DFT results

We ran r²SCAN + SOC on electrons in the conduction band of Ge(PO₄)F (space group #62) and found that its highest power factor over relaxation time (300 K) is 3.1 ×10¹⁰ W/(m K² s), its highest power factor over relaxation time (600 K) is 8.6 ×10¹⁰ W/(m K² s) and its highest power factor over relaxation time (900 K) is 16 ×10¹⁰ W/(m K² s).

We ran hybrid DFT (HSE06) on the zirconium–strontium complex (Zr_{Hf}–Sr_{Hf}) in polar orthorhombic hafnium dioxide (space group #29) (remark: shallow levels aren't counted) and found that its lowest stable charge is -2 e.

When TlSbSe₂ (space group #11) is calculated with r²SCAN+rVV10, the lattice thermal conductivity in its best direction at 300 K by the Boltzmann equation in r2SCAN is 1.05 W/(m K).

When SnSeTe (space group #156) (in the PtSeTe lattice) is calculated with rev-vdW-DF2, the computed band gap is 0.00 eV.

When LaCo2AlC (space group Cmcm) is calculated with DFT (r2SCAN), the elastic constant (C44) is 40.5 GPa, the elastic constant (C55) is 84.1 GPa and the elastic constant (C66) is 56.7 GPa.

We ran r²SCAN+rVV10 on tetragonal AlInP₂(100) [zincblende (110)] on top of cubic CuBr(110) (remark: this method missed its lab check) and found that its valence offset (film less substrate) is -0.50 eV and its conduction offset (film less substrate) is 0.44 eV.

We ran r²SCAN+U on LaMoO₄ (space group #15) and found that its electron density of states mass is 1.3 m_e, its effective density of conduction states at 300 K is 3.8e+19 per cm³, its distance to the next conduction band of its spin is 0.70 eV, its hole mass is 24 m_e, its hole density of states mass is 16 m_e and its effective density of valence states at 300 K is 1.6e+21 per cm³.

When Sc₃SeBr₄Cl₃ (space group #156) is calculated with hybrid DFT (HSE06), the computed least direct gap is 3.69 eV, the computed band gap with spin-orbit coupling is 3.53 eV and the computed least direct gap with spin-orbit coupling is 3.53 eV.

We ran DFT (r2SCAN) on PrH₂ (praseodymium dihydride) (space group #225) and found that its states at the Fermi level per eV per atom of its element (Pr 5d) is 0.71 and its states at the Fermi level per eV per atom of its element (H 1s) is 0.005.

We ran r²SCAN+rVV10 on CaGa₂Si₂As₄ (space group #166) and found that its density is 4.35 g/cm³, its energy above competing phases is 116 meV/atom and its cohesive energy is 3.78 eV/atom.

When Pb₂ZrF₈ (space group #62) is calculated with DFT (r2SCAN), the mean Bader basin volume (Pb) is 20.3 Å³, the mean Bader basin volume (Zr) is 9.2 Å³ and the mean Bader basin volume (F) is 12.8 Å³.

We ran DFT (r2SCAN) on SrBi2O6 (space group P63/mcm) (at 300 K) and found that its frequency below which heat is carried in 100 nm grains (50%) is 65 cm-1 and its frequency below which heat is carried in 100 nm grains (90%) is 233 cm-1.

When NaNpSeS (space group R3m) is calculated with r²SCAN+rVV10 shifted to the HSE06 gap, the computed onset above band gap is 0.09 eV, the onset of direct absorption at 10 per μm is 1.68 eV and the efficiency of an ideal solar cell 0.5 μm thick by direct absorption is 28.1 %.

When electrons in the conduction band of half-Heusler lithium zinc arsenide (space group #216) is calculated with HSE06 + SOC, the highest power factor over relaxation time (with a coefficient of at least 100 microvolt per K, 900 K) is 44 ×10¹⁰ W/(m K² s).

We ran r²SCAN+rVV10 shifted to the HSE06 gap on AlGeI (space group #63) and found that its refractive index at long wavelengths is 2.73, its electronic permittivity is 7.44, its refractive index at 589 nm is 3.10, its birefringence at long wavelengths is 0.105, its birefringence at 589 nm is 0.396 and its onset of direct absorption at 1 per μm is 2.17 eV.

We ran LAK on YCuAl (space group P-62m) and found that its density of states within about 0.2 eV of the Fermi level is 0.492 states/eV per atom.

When Ti₃AuO (space group #63) is calculated with DFT (r2SCAN), the formation energy is -1.38 eV/atom.

When CrFe₂Ru (space group #99) is calculated with PBEsol+DMFT (remark: not the ground state), the computed band gap is 0.00 eV.

When EuFe₄Cm₃O₁₂ (space group #6) is calculated with hybrid DFT (HSE06), the computed least direct gap is 2.41 eV.

We ran DFT (r2SCAN) on SrRu₃O₁₂ (space group #161) and found that its volume is 19.8 Å³/atom.

When cubic ZnTe(110) deposited on high-temperature BaGeO₃(001) is calculated with r²SCAN+rVV10, the work of separation is 0.390 J/m², the shortest distance across is 1.98 Å and the interface dipole is 1.57 eV.

We ran DFT (r2SCAN) on NaAlSi (space group P4/nmm) and found that its phonon energy below which half of the resistivity at 77 K lies is 16 meV.

We ran DFT (r2SCAN) on Ca₃SeS₂ (space group #164) and found that its bulk over shear modulus is 1.43, its longitudinal sound speed is 6.09 km/s, its transverse sound speed is 3.66 km/s, its mean sound speed is 4.05 km/s, its Debye temperature is 418 K and its minimum lattice thermal conductivity is 0.90 W/(m K).

We ran DFT-PBEsol on E-type gadolinium disilicate (space group #62) and found that its strongest infrared line is 921 cm-1, its strongest infrared line's intensity is 1073 km/mol, its total infrared intensity is 8871 km/mol and its highest polar longitudinal frequency is 1037 cm-1.

When Rb₃K(CO₃)₂ (space group #164) is calculated with DFT (r2SCAN), the mean Bader basin volume (Rb) is 26.7 Å³, the mean Bader basin volume (K) is 18.2 Å³, the mean Bader basin volume (C) is 3.5 Å³ and the mean Bader basin volume (O) is 17.7 Å³.

We ran r²SCAN (on a learned potential's structures, which DFT didn't relax again where its forces were small, with any size correction from that potential's own relaxations) on LiMgVO₄ (space group #63) (ion: Cu, by: interstitial, directions: 1) and found that its migration barrier for interstitial Cu along the easiest path is 0.623 eV.

When LiSrSeBr (space group #166) is calculated with r²SCAN+rVV10, the volume is 27.8 Å³/atom.

When HfSnS4 (space group C2/m) is calculated with r²SCAN+rVV10, the elastic constant (C44) is 35.0 GPa, the elastic constant (C55) is 23.8 GPa, the elastic constant (C66) is 17.9 GPa, the elastic constant (C15) is -6.4 GPa, the elastic constant (C25) is -10.2 GPa and the elastic constant (C35) is -29.7 GPa.

When Al on Hf's site in SrCa3Hf4O12 (space group Pm) (site 2c at 0.99 0.25 0.46) is calculated with r²SCAN with HSE06 band edges (remark: further charges may be stable), the emission width at 300 K (electron capture at charge 0) is 0.71 eV.

We ran DFT (r2SCAN) on Pr12Re5C15 (space group P-62m) and found that its states at the Fermi level per eV per atom of its element (Pr 5d) is 0.33, its states at the Fermi level per eV per atom of its element (Re 5d) is 0.22 and its states at the Fermi level per eV per atom of its element (C 2p) is 0.077.

We ran DFT (r2SCAN) on Dy₄B₆O₁₅ (space group #15) (T = 600 K) and found that its lattice thermal conductivity within one 100 nm grain (a) is 2.1 W/(m K), its lattice thermal conductivity within one 100 nm grain (b) is 2.7 W/(m K) and its lattice thermal conductivity within one 100 nm grain (c) is 2.3 W/(m K).

When CeZn₅ (space group #191) is calculated with r²SCAN+rVV10, the elongation of the equilibrium shape is 1.16, the flatness of the equilibrium shape is 1, the share of the equilibrium shape on its main form of face is 38 %, the mean surface energy of the equilibrium shape is 1.37 J/m², the formation energy of a 5 nm particle is -0.120 eV per atom and the sphericity of the equilibrium shape is 0.96.